Simulation summary

VPd₅Pt₅ (#1) by r2SCAN => ρλ figure of merit along the worst transport axis 14.2 ×10⁻¹⁶ Ω m², spin polarisation of the current 22 %
ZrB (#166) by PBEsol => bulk modulus 160 GPa
Sr₂PtAuP₂ (#187) by r2SCAN => CIELAB lightness L* 69, CIELAB red-green coordinate a* -6, CIELAB b* (+ yellow, − blue) 7, CIELAB chroma C* 10
VPdAsO (P4/nmm) by r2SCAN with spin–orbit coupling => orbital magnetic moment of vanadium with spins along c -0.030 μ_B, orbital magnetic moment of arsenic with spins along c 0.002 μ_B, mL(V) with spins along the a direction -0.032 μ_B, mL(As) with spins along the a direction -0.001 μ_B
inverse Heusler Fe₂CoGa by OFR2 => crystal density 8.81 g cm⁻³, density of states at the Fermi energy 0.87 per eV per atom
PuSn₂I₆ (#12) by r2SCAN+rVV10 => electric field gradient Vzz at Sn -1.53 ×10²¹ V/m², electric field gradient asymmetry η at the tin nucleus 0.55
Zr₂PdSi₂ (#71) by PBEsol => ΘD (elastic) 489.9 K
Y5SiS4 (I4/m) by PBEsol => wavenumber of the lowest-lying optical phonon at the Brillouin zone centre (negative if imaginary) 111.4 cm^-1
ScSbS (#129), +3% [001] uniaxial strain by r2SCAN => volume per atom 22.3 Å^3/atom
KNbO₃–Ca₀.₅Pb₀.₅ZrO₃ heterointerface on SrZr₀.₇₅Sn₀.₂₅O₃(001) by a dielectric-dependent hybrid with spin–orbit coupling (remark: this method failed a lab check: barrier for electrons) => barrier height for electrons going from KNbO₃ to Ca₀.₅Pb₀.₅ZrO₃ 2.243 eV
W2CoCu (Pmm2) by PET-OMat-S (machine-learned potential) => wavenumber of the lowest-lying optical phonon at the Brillouin zone centre (negative if imaginary) 54.64 cm^-1
Ba2CaF6 (Immm), Y on Ba's site, in the growth that favours it most by r2SCAN with HSE06 band edges => charge-state +1 formation energy (EF at the VB maximum) -7.13 eV, charge-state 0 formation energy (EF at the VB maximum) 0.69 eV, charge-state -1 formation energy (EF at the VB maximum) 8.69 eV, charge-state -2 formation energy (EF at the VB maximum) 16.95 eV, charge-state -3 formation energy (EF at the VB maximum) 25.66 eV